Task: estimate the r2SCAN+U result for rhombohedral F6NiPd [#148] (at T = 300 K).
Answer: phonon thermal conductivity in the a direction inside one 100 nm grain 7.6 W m-1 K-1, lattice thermal conductivity along the b axis within a single 100 nm grain 7.6 W m-1 K-1 and c-axis lattice thermal conductivity of a single 100 nm grain 11 W m-1 K-1

Task: estimate the HISS result for orthorhombic GeMg2O4 [#70].
Answer: calculated min. direct gap 6.076 eV
As measured, GeMg2O4 (spinel, Fd-3m) has an optical gap of 5.1 eV (film, spectroscopic ellipsometry).

Task: estimate the r2SCAN+rVV10 result for tetragonal KRb2SbSe4 [#121].
Answer: principal EFG component Vzz at the Rb site -5.96 ×10²¹ V/m², EFG asymmetry (Rb) 0.21, Rb quadrupolar coupling magnitude 19.2 MHz, highest pure quadrupole resonance frequency of rubidium 9.69 MHz, principal EFG component Vzz at the K site -2.55 ×10²¹ V/m² and EFG asymmetry (K) 0.00

Task: estimate the r²SCAN result for C14 Laves phase Ru2Sm.
Answer: percent change in lattice parameter a per 1% change in volume 0.31 and Δc/c0 in percent at a ΔV/V0 of 1% 0.39

Q: What does HSE give for rhombohedral Mo3Pd2V3 [#155]?
A: The atomic volume is 14 A^3/atom.

Q: What does r²SCAN give for orthorhombic BeO3Zn2 [#44]?
A: The electron effective mass along [010] is 0.32 m0, the electron m* (∥ c) is 0.32 m0 and the electron effective mass along the a axis is 0.33 m0.

Task: estimate the DFT-LDA result for Ag6In [C2/m] (on the lattice of Ag6Al).
Answer: density of states N(E) averaged over approximately EF ± 0.2 eV 0.275 states/eV per atom

Task: estimate the HSE result for the Ga–H complex (Ga_Si–H_i) in zinc-blende Si0.5Ge0.5 (ordered alloy structure).
Answer: pairing energy for Fermi energy at the valence band edge (> 0 is attractive) 0.77 eV, pairing energy for Fermi energy at mid-gap (> 0 is attractive) 0.66 eV, pairing energy for Fermi energy at the conduction band edge (> 0 is attractive) -0.34 eV and pairing energy for neutral defects (> 0 is attractive) 1.57 eV

Q: What does r²SCAN give for hexagonal Tb(OH)3 [P63/m]?
A: The frequency of the highest phonon mode is 3804 1/cm, the highest long-wavelength LO phonon frequency ωLO is 3804 1/cm, the average phonon wavenumber is 879 1/cm, the equivalent Debye temperature for the first phonon frequency moment is 1687 K, the largest phonon band gap is 2957 1/cm and the zero-point vibrational energy (ZPVE) is 163.5 meV per atom.

Q: What does r²SCAN give for a tetragonal Ca3Hf3MgO12Zr(001) slab [#76] (remark: may be polar)?
A: The surface energy γ is 1.6 J m⁻².

Q: What does r2SCAN+U give for NiTa2Te2O10 [P-1]?
A: The Néel temperature TN is 11 K, the T_ord (mean field) is 16 K, the Weiss temperature θW is -14 K, the magnon bandwidth W is 4.5 meV, the spin-wave velocity along the fastest direction is 3.0 km/s and the lowest spin-wave speed c_min is 0.93 km/s.

Q: What does GGA-PBEsol give for orthorhombic O3PbZr [#38] (under uniaxial strain of -1.5% in the [001] direction)?
A: The hole conductivity effective mass (directional harmonic mean) is 0.567 m0, the elastic strain energy is 1.422 meV per atom and the uniaxial stress (+ tensile, − compressive) is -2.114 GPa.

Task: estimate the r2SCAN+U and HSE06 result for MgGaVO4 [P4122].
Answer: second-order elastic constant C11 348 GPa, second-order elastic constant C12 99.0 GPa, second-order elastic constant C13 140 GPa, second-order elastic constant C33 287 GPa, second-order elastic constant C44 103 GPa and second-order elastic constant C66 74.5 GPa

Task: estimate the r²SCAN result for a monoclinic Ag2CdS3SiTe(111) slab [#8].
Answer: surface energy γ 0.3 J m⁻²

Q: What does r2SCAN+rVV10 give for a-Si0.93Zr0.07O0.348N1.101 (remark: a learned potential made the glass)?
A: The ion-clamped dielectric constant is 3.92 and the ε(0) is 8.98.

Q: What does PBEsol+DMFT give for monoclinic In2MnS6Zr2 [#12]?
A: The max. long-lived d moment (PM state) is 4.648 μB and the largest instantaneous d-shell magnetic moment is 4.687 μB.

Task: estimate the r²SCAN result for orthorhombic AgBaIn2Zn [#44].
Answer: λ at the reflectance dip 690 nm and R_min at the reflectivity dip 56 %

Q: What does GGA-PBEsol give for monoclinic C3Hf6O2 [#12]?
A: The calculated band-gap energy is 0.0 eV.

Q: What does r2SCAN+rVV10 give for tetragonal MnSn4Te5 [#79]?
A: The valence-band separation Ev1 − Ev2 within the VBM spin channel is 0.24 eV.

Task: estimate the r2SCAN+rVV10 result for orthorhombic F2O4PU [#59].
Answer: maximum sphere-projected spin moment 0.84 μB

Q: What does vdW-DF2 give for a tetragonal InRh2Y3(110) slab [#123] (thickness t = 7.2 Å)?
A: The E_vac − EF is 3.8 eV.

Q: What does r²SCAN give for FeRuRh2 [I4/mmm]?
A: The calculated band-gap energy is 0.0 eV.

Q: What does r2SCAN+U give for triclinic O8PbU3 [#2]?
A: The ΔE_hull is 9 meV per atom and the theoretical density is 10.52 g/cc.

Task: estimate the LDA (VWN) result for tetragonal N3YZr2 [#139].
Answer: density of states N(E) averaged over approximately EF ± 0.2 eV 0.273 states/eV per atom

Q: What does HSE give for tetragonal Cu2Sc3Zr [#123] ((001) in-plane biaxial strain of +2.4%)?
A: The density of states N(E) averaged over approximately EF ± 0.2 eV is 0.779 states/eV per atom and the mean in-plane stress σ∥ (positive = tensile) is 3.285 GPa.

Q: What does r2SCAN+rVV10 shifted to the HSE06 gap give for KSrPuCl6 [P-31c]?
A: The real part of the refractive index at 589 nm with the electric field perpendicular to c is 1.62 and the index of refraction along c at a wavelength of 589 nm is 1.59.

Q: What does r²SCAN give for Ca3MgO4 [P4/mmm]?
A: The principal EFG component Vzz at the Mg site is -1.67 ×10²¹ V/m², the EFG asymmetry (Mg) is 0.00, the Mg quadrupolar coupling magnitude is 8.03 MHz and the highest pure quadrupole resonance frequency of magnesium is 2.41 MHz.

Task: estimate the r²SCAN result for orthorhombic Cu3LiSe2SiTe2 [#62].
Answer: theoretical density 5.49 g/cc and atomisation energy per atom 3.43 eV atom⁻¹

Q: What does r²SCAN give for P on Si's site next to Ti on Hf's site in HfSiO4 [I41/amd] (remark: P_Si–Ti_Hf(-5) may not be converged)?
A: The metastable trap level Et − Ev (5-/4-) is 5.94 eV.

Task: estimate the r²SCAN result for KYSiS4 [P21] (remark: without LO-TO splitting).
Answer: highest Γ-point phonon frequency 565 1/cm

Task: estimate the r²SCAN result for Ca2MgPtAl3Ge2 [Amm2].
Answer: second-order elastic constant C11 155 GPa, second-order elastic constant C12 57.0 GPa, second-order elastic constant C13 48.9 GPa, second-order elastic constant C22 134 GPa, second-order elastic constant C23 40.4 GPa and second-order elastic constant C33 140 GPa

Task: estimate the r²SCAN result for the 121Sb Mössbauer spectrum of BaAu9Sb2 [R-3m].
Answer: isomer shift at Sb nuclei (InSb standard) -3.35 mm/s, e²qQ for Sb 3.10 mm/s, principal EFG component Vzz at the Sb site -7.06 ×10²¹ V/m² and EFG asymmetry (Sb) 0.00